DFT results

Calculations on InAlN₂ (space group P3m1, trigonal) (temperature: 300, mass of: In, mass: 69.7) with Boltzmann equation in r2SCAN, with In's mass set to 69.7 yield a share of κ_lat due to interband phonon tunnelling at 300 K (r2SCAN, Boltzmann equation, mass substitution on one element) of 0.00 %, a four-phonon contribution to the total scattering rate of heat-carrying phonons at 300 K with one element's mass modified (BTE, r2SCAN) of 4.0 %, a phonon mean free path at 50% cumulative lattice thermal conductivity at 300 K (BTE, r2SCAN, one element's mass changed) of 218.7 nm, a r2SCAN phonon thermal conductivity in the a direction at 300 K from Boltzmann transport theory with one element's mass artificially altered of 103.87 W/m-K, a κ_L along b at 300 K (r2SCAN, phonon BTE, modified mass for one element) of 103.87 W/m-K and a c-axis lattice thermal conductivity at 300 K from the Boltzmann transport equation in r2SCAN with the atomic mass of one element altered of 74.68 W/m-K.

With Boltzmann equation in r2SCAN, with O's mass set to 4, we obtain for cubic BaSnO3 (space group Pm-3m) (temperature: 300, grain: 20, mass of: O, mass: 4.0) a share of κ_lat due to interband phonon tunnelling at 300 K (r2SCAN, Boltzmann equation, mass substitution on one element) of 2.83 %, a four-phonon contribution to the total scattering rate of heat-carrying phonons at 300 K with one element's mass modified (BTE, r2SCAN) of 8.5 %, a phonon mean free path at 50% cumulative lattice thermal conductivity at 300 K (BTE, r2SCAN, one element's mass changed) of 22.5 nm, a r2SCAN phonon thermal conductivity in the a direction at 300 K from Boltzmann transport theory with one element's mass artificially altered of 14.22 W/m-K, a κ_L along b at 300 K (r2SCAN, phonon BTE, modified mass for one element) of 14.22 W/m-K and a c-axis lattice thermal conductivity at 300 K from the Boltzmann transport equation in r2SCAN with the atomic mass of one element altered of 14.22 W/m-K.